With DFT-r2SCAN, we obtain for gallium metaphosphate (Cc, monoclinic) a maximum e_33 over all directions of 0.19 C/m2, a largest longitudinal piezoelectric modulus d of 1.9 pC/N, a maximum piezoelectric strain constant in shear of 2.3 pC/N, a magnitude of the hydrostatic piezoelectric coefficient d_h of 1.7 pC/N, a maximum longitudinal piezoelectric voltage coefficient of 36.6 mV m/N and a maximum k_t² of 0.7 %.
Calculations on BeZn₂MgO₄ (I4̄2m, tetragonal) with DFT-r2SCAN yield a maximum e_33 over all directions of 0.84 C/m2, a largest longitudinal piezoelectric modulus d of 4.6 pC/N, a maximum piezoelectric strain constant in shear of 10.5 pC/N, a magnitude of the hydrostatic piezoelectric coefficient d_h of 0.0 pC/N, a maximum longitudinal piezoelectric voltage coefficient of 61.9 mV m/N and a maximum k_t² of 3.5 %.
Calculations on MnZn₃Se₄ (I4̄2m, tetragonal) with r²SCAN and PBEsol+U yield a maximum e_33 over all directions of 0.03 C/m2, a largest longitudinal piezoelectric modulus d of 0.5 pC/N, a maximum piezoelectric strain constant in shear of 0.9 pC/N, a magnitude of the hydrostatic piezoelectric coefficient d_h of 0.0 pC/N, a maximum longitudinal piezoelectric voltage coefficient of 5.5 mV m/N and a maximum k_t² of 0.0 %.
Calculations on Ba2Cu2SeSF2 (P4mm) with DFT-r2SCAN yield a maximum e_33 over all directions of 0.10 C/m2, a largest longitudinal piezoelectric modulus d of 1.1 pC/N, a maximum piezoelectric strain constant in shear of 2.3 pC/N, a magnitude of the hydrostatic piezoelectric coefficient d_h of 1.1 pC/N, a maximum longitudinal piezoelectric voltage coefficient of 9.4 mV m/N and a maximum k_t² of 0.1 %.
With DFT-r2SCAN, we obtain for Li₂B₃O₄F₃ (P2₁2₁2₁, orthorhombic) a maximum e_33 over all directions of 0.06 C/m2, a largest longitudinal piezoelectric modulus d of 2.9 pC/N, a maximum piezoelectric strain constant in shear of 8.6 pC/N, a magnitude of the hydrostatic piezoelectric coefficient d_h of 0.0 pC/N, a maximum longitudinal piezoelectric voltage coefficient of 79.4 mV m/N and a maximum k_t² of 0.1 %.
With r²SCAN+rVV10 and r²SCAN, we obtain for ordered InSb₀.₅P₀.₅ (I4̄2d, tetragonal) a maximum e_33 over all directions of 0.09 C/m2, a largest longitudinal piezoelectric modulus d of 1.2 pC/N, a maximum piezoelectric strain constant in shear of 2.6 pC/N, a magnitude of the hydrostatic piezoelectric coefficient d_h of 0.0 pC/N, a maximum longitudinal piezoelectric voltage coefficient of 8.8 mV m/N and a maximum k_t² of 0.1 %.
With r²SCAN and HSE06, we obtain for Y₅Gd₁₁O₂₄ (C2, monoclinic) a maximum e_33 over all directions of 0.02 C/m2, a largest longitudinal piezoelectric modulus d of 0.1 pC/N, a maximum piezoelectric strain constant in shear of 0.1 pC/N, a magnitude of the hydrostatic piezoelectric coefficient d_h of 0.1 pC/N, a maximum longitudinal piezoelectric voltage coefficient of 0.8 mV m/N and a maximum k_t² of 0.0 %.
Calculations on HfCu₄Te₄ (I4̄2m, tetragonal) with r²SCAN+rVV10 and r²SCAN yield a maximum e_33 over all directions of 0.01 C/m2, a largest longitudinal piezoelectric modulus d of 0.1 pC/N, a maximum piezoelectric strain constant in shear of 0.8 pC/N, a magnitude of the hydrostatic piezoelectric coefficient d_h of 0.0 pC/N, a maximum longitudinal piezoelectric voltage coefficient of 0.9 mV m/N and a maximum k_t² of 0.0 %.
With r²SCAN+U and HSE06, we obtain for TiIn₂MnO₆ (R3, rhombohedral) a maximum e_33 over all directions of 1.53 C/m2, a largest longitudinal piezoelectric modulus d of 9.5 pC/N, a maximum piezoelectric strain constant in shear of 17.8 pC/N, a magnitude of the hydrostatic piezoelectric coefficient d_h of 7.0 pC/N, a maximum longitudinal piezoelectric voltage coefficient of 54.8 mV m/N and a maximum k_t² of 5.9 %.
With DFT-r2SCAN, we obtain for TiAg₂BaS₄ (I222, orthorhombic) a maximum e_33 over all directions of 0.01 C/m2, a largest longitudinal piezoelectric modulus d of 1.3 pC/N, a maximum piezoelectric strain constant in shear of 22.4 pC/N, a magnitude of the hydrostatic piezoelectric coefficient d_h of 0.0 pC/N, a maximum longitudinal piezoelectric voltage coefficient of 10.0 mV m/N and a maximum k_t² of 0.0 %.
With r²SCAN+U and HSE06, we obtain for Fe₅Si₃O₁₂ (Cc, monoclinic) a maximum e_33 over all directions of 0.31 C/m2, a largest longitudinal piezoelectric modulus d of 1.4 pC/N, a maximum piezoelectric strain constant in shear of 1.3 pC/N, a magnitude of the hydrostatic piezoelectric coefficient d_h of 0.9 pC/N, a maximum longitudinal piezoelectric voltage coefficient of 8.5 mV m/N and a maximum k_t² of 0.2 %.
Calculations on CdLi₂SiO₄ (Pmn2₁, orthorhombic) with DFT-r2SCAN yield a maximum e_33 over all directions of 0.94 C/m2, a largest longitudinal piezoelectric modulus d of 9.4 pC/N, a maximum piezoelectric strain constant in shear of 13.4 pC/N, a magnitude of the hydrostatic piezoelectric coefficient d_h of 0.7 pC/N, a maximum longitudinal piezoelectric voltage coefficient of 118 mV m/N and a maximum k_t² of 7.8 %.
Calculations on MnSiON (Pca2₁, orthorhombic) with r²SCAN+U and HSE06 yield a maximum e_33 over all directions of 1.54 C/m2, a largest longitudinal piezoelectric modulus d of 16.3 pC/N, a maximum piezoelectric strain constant in shear of 19.6 pC/N, a magnitude of the hydrostatic piezoelectric coefficient d_h of 4.0 pC/N, a maximum longitudinal piezoelectric voltage coefficient of 125 mV m/N and a maximum k_t² of 14.7 %.
With DFT-r2SCAN, we obtain for CuBi₂KS₄ (Cmc2₁, orthorhombic) a maximum e_33 over all directions of 2.10 C/m2, a largest longitudinal piezoelectric modulus d of 48.7 pC/N, a maximum piezoelectric strain constant in shear of 36.0 pC/N, a magnitude of the hydrostatic piezoelectric coefficient d_h of 61.7 pC/N, a maximum longitudinal piezoelectric voltage coefficient of 115 mV m/N and a maximum k_t² of 27.3 %.
Calculations on ZnCa₂AsP (Cmc2₁, orthorhombic) with DFT-r2SCAN yield a maximum e_33 over all directions of 0.70 C/m2, a largest longitudinal piezoelectric modulus d of 13.7 pC/N, a maximum piezoelectric strain constant in shear of 22.2 pC/N, a magnitude of the hydrostatic piezoelectric coefficient d_h of 2.5 pC/N, a maximum longitudinal piezoelectric voltage coefficient of 85.1 mV m/N and a maximum k_t² of 4.1 %.
With DFT-r2SCAN, we obtain for chalcopyrite silver gallium selenide a maximum e_33 over all directions of 0.21 C/m2, a largest longitudinal piezoelectric modulus d of 5.1 pC/N, a maximum piezoelectric strain constant in shear of 13.1 pC/N, a magnitude of the hydrostatic piezoelectric coefficient d_h of 0.0 pC/N, a maximum longitudinal piezoelectric voltage coefficient of 52.5 mV m/N and a maximum k_t² of 0.5 %.
Calculations on N₂H₈VOF₄ (Pna2₁, orthorhombic) with r²SCAN+U+rVV10 and HSE06 yield a maximum e_33 over all directions of 0.31 C/m2, a largest longitudinal piezoelectric modulus d of 5.0 pC/N, a maximum piezoelectric strain constant in shear of 9.7 pC/N, a magnitude of the hydrostatic piezoelectric coefficient d_h of 3.9 pC/N, a maximum longitudinal piezoelectric voltage coefficient of 71.8 mV m/N and a maximum k_t² of 1.9 %.
With DFT-r2SCAN, we obtain for LiCl (P63mc) a maximum e_33 over all directions of 0.38 C/m2, a largest longitudinal piezoelectric modulus d of 18.3 pC/N, a maximum piezoelectric strain constant in shear of 24.0 pC/N, a magnitude of the hydrostatic piezoelectric coefficient d_h of 0.8 pC/N, a maximum longitudinal piezoelectric voltage coefficient of 356 mV m/N and a maximum k_t² of 8.3 %.
Calculations on SrFeRhO6 (P312) with r²SCAN+U and HSE06 yield a maximum e_33 over all directions of 0.21 C/m2, a largest longitudinal piezoelectric modulus d of 2.3 pC/N, a maximum piezoelectric strain constant in shear of 4.9 pC/N, a magnitude of the hydrostatic piezoelectric coefficient d_h of 0.0 pC/N, a maximum longitudinal piezoelectric voltage coefficient of 12.6 mV m/N and a maximum k_t² of 0.1 %.
With DFT-r2SCAN, we obtain for ScNbCo2Sb2 (Pmn21) a maximum e_33 over all directions of 0.80 C/m2, a largest longitudinal piezoelectric modulus d of 5.0 pC/N, a maximum piezoelectric strain constant in shear of 8.9 pC/N, a magnitude of the hydrostatic piezoelectric coefficient d_h of 0.8 pC/N, a maximum longitudinal piezoelectric voltage coefficient of 20.5 mV m/N and a maximum k_t² of 1.1 %.
Calculations on BeHgTe₂ (Pna2₁, orthorhombic) with r²SCAN+rVV10 and r²SCAN yield a maximum e_33 over all directions of 0.09 C/m2, a largest longitudinal piezoelectric modulus d of 1.8 pC/N, a maximum piezoelectric strain constant in shear of 4.4 pC/N, a magnitude of the hydrostatic piezoelectric coefficient d_h of 0.8 pC/N, a maximum longitudinal piezoelectric voltage coefficient of 14.7 mV m/N and a maximum k_t² of 0.1 %.
With r²SCAN+rVV10 and r²SCAN, we obtain for AlPSe3S (P1) a maximum e_33 over all directions of 0.13 C/m2, a largest longitudinal piezoelectric modulus d of 3.1 pC/N, a maximum piezoelectric strain constant in shear of 10.5 pC/N, a magnitude of the hydrostatic piezoelectric coefficient d_h of 2.0 pC/N, a maximum longitudinal piezoelectric voltage coefficient of 44.3 mV m/N and a maximum k_t² of 0.3 %.
Calculations on HgAg₂GeTeS₃ (Cm, monoclinic) with r²SCAN+rVV10 and r²SCAN yield a maximum e_33 over all directions of 0.45 C/m2, a largest longitudinal piezoelectric modulus d of 10.6 pC/N, a maximum piezoelectric strain constant in shear of 25.8 pC/N, a magnitude of the hydrostatic piezoelectric coefficient d_h of 5.1 pC/N, a maximum longitudinal piezoelectric voltage coefficient of 81.4 mV m/N and a maximum k_t² of 1.9 %.